Compound	Symmetry	Method	Volume of the unit cell (Z = 4) [Å³]
AgZn2	C2/m	r²SCAN	181.3